First-principles data

Task: estimate the r2SCAN result for Zr3Sn in I-4.
Answer: unit cell volume (Z = 8) 752.6 Å³

Task: estimate the r2SCAN result for hexagonal SnGe₃ in P6̄m2, No. 187.
Answer: unit cell volume (8 atoms) 206.5 Å³

Q: What does PBEsol give for tetragonal NiCu₇ in I4/mmm, No. 139?
A: The unit cell volume (Z = 2) is 178.6 Å³.

Task: estimate the r²SCAN+rVV10 result for monoclinic Zn₂Ga₂S₅ in C2, No. 5.
Answer: unit cell volume (Z = 2) 367.4 Å³ and volume per atom 20.41 Å³

Task: estimate the r2SCAN result for monoclinic ZrTa₅Ru₆ in P2/m, No. 10.
Answer: unit cell volume (12 atoms) 191.4 Å³ and volume per atom 15.95 Å³

Task: estimate the r2SCAN result for YScSn in I4/mmm.
Answer: unit cell volume (12 atoms) 319.3 Å³

Q: What does r2SCAN give for orthorhombic K₃LiPb₂Sn₂ in Cmcm, No. 63?
A: The unit cell volume is 1145 Å³ and the number of atoms in the cell is 32.

Task: estimate the r2SCAN result for Al3Ga5P3As4Sb in Pm.
Answer: unit cell volume (16 atoms) 361.5 Å³ and volume per atom 22.59 Å³

Task: estimate the PBE+D3(BJ) result for MoSSe in P-6m2.
Answer: unit cell volume (Z = 2) 110.7 Å³

Q: What does PBEsol give for orthorhombic AgAuGa₈ in C222, No. 21?
A: The unit cell volume is 363.5 Å³, the number of formula units Z is 2 and the volume per atom is 18.17 Å³.

Q: What does HSE12s give for trigonal Mg₂Ti₄CN in P3̄m1, No. 164?
A: The unit cell volume (8 atoms) is 117.8 Å³.

Q: What does PBE give for TaW2Mo in Pmmm?
A: The unit cell volume (4 atoms) is 66.02 Å³ and the volume per atom is 16.50 Å³.

Task: estimate the r²SCAN+U result for pyrochlore Lu₂Mn₂O₇.
Answer: unit cell volume (88 atoms) 944.2 Å³

Task: estimate the PBE result for D022 TaGa₃.
Answer: unit cell volume (8 atoms) 128.5 Å³

Task: estimate the r2SCAN result for hexagonal VP in P6̄m2, No. 187.
Answer: unit cell volume 26.50 Å³ and number of atoms in the cell 2

Task: estimate the LDA result for chalcopyrite AgAlSe2 in I-42d.
Answer: unit cell volume 373.3 Å³, number of formula units Z 4 and volume per atom 23.33 Å³

Task: estimate the r²SCAN+SOC result for tetragonal Ba₄H₄At₃I in I4mm, No. 107.
Answer: unit cell volume 736.9 Å³, number of formula units Z 2 and volume per atom 30.71 Å³

Q: What does PBEsol give for orthorhombic KBC₇ in Amm2, No. 38?
A: The unit cell volume is 234.7 Å³ and the number of atoms in the cell is 18.

Q: What does PBEsol give for trigonal PdNi₂InSb in P3m1, No. 156?
A: The unit cell volume is 80.45 Å³ and the number of atoms in the cell is 5.

Q: What does PET-MAD-S 1.6 (machine-learned potential) give for monoclinic Tl₂PbBr₂I₂ in C2/m, No. 12?
A: The unit cell volume is 552.3 Å³ and the number of formula units Z is 2.

Q: What does HSE06 give for Li2GdScNb20O32 in P1?
A: The unit cell volume is 717.9 Å³ and the number of formula units Z is 1.

Task: estimate the PBE result for monoclinic Pt₄GeSi₃ in Pm, No. 6.
Answer: unit cell volume (8 atoms) 126.1 Å³ and volume per atom 15.77 Å³

Q: What does vdW-DF2 give for trigonal VWS₂Te₂ in P3m1, No. 156?
A: The unit cell volume is 147.1 Å³ and the number of formula units Z is 1.

Q: What does LDA give for rhombohedral WSSe in R3m, No. 160?
A: The unit cell volume (hexagonal axes) is 163.3 Å³ and the number of atoms in the cell is 9.

Q: What does PET-OMAD-S (machine-learned potential) give for monoclinic GaInO₃ in Cm, No. 8?
A: The unit cell volume is 239.8 Å³, the number of atoms in the cell is 20 and the volume per atom is 11.99 Å³.

Task: estimate the HSE06 result for hexagonal Zr₂Ag₂AlGa in P6̄m2, No. 187.
Answer: unit cell volume 110.9 Å³ and number of atoms in the cell 6

Task: estimate the optB88-vdW result for orthorhombic Sr₂Cu₂CdGe₃ in Amm2, No. 38.
Answer: unit cell volume 366.9 Å³, number of formula units Z 2 and volume per atom 22.93 Å³

Task: estimate the r2SCAN result for monoclinic CdGa₄S₇ in C2, No. 5.
Answer: unit cell volume (24 atoms) 535.7 Å³

Q: What does SevenNet-0 (machine-learned potential) give for trigonal TiMoC in P3m1, No. 156?
A: The unit cell volume is 38.50 Å³, the number of atoms in the cell is 3 and the volume per atom is 12.83 Å³.

Task: estimate the PBE result for tetragonal Au₃Cl₂Br in I4/mmm, No. 139.
Answer: unit cell volume (Z = 2) 281.8 Å³

Task: estimate the HSE03 result for rhombohedral LaZnGa₂ in R3̄m, No. 166.
Answer: unit cell volume (hexagonal axes, Z = 3) 264.3 Å³

Task: estimate the r²SCAN+D3(BJ) result for B4NP2As in Pmm2.
Answer: unit cell volume 118.3 Å³ and number of atoms in the cell 8